Calculated properties

| Formula | Symmetry | Method | Result |
|---|---|---|---|
| NiAs-type BiNi | - | DFT-r2SCAN | volume-normalized absorption cross section of a small nanosphere in water (400–700 nm) 15 μm²/μm³; volume-normalized absorption cross section of a small nanosphere in water (700–1350 nm) 4.1 μm²/μm³ |
| PbSr2F6 | Immm | r2SCAN with spin–orbit coupling | valence-band spin splitting Δ_v 0.00 meV; k-linear spin-splitting coefficient of the valence band 0.00 eV Å; SOC-induced conduction-band spin splitting 0.00 meV; SOC-induced spin-splitting parameter α (conduction band) 0.00 eV Å |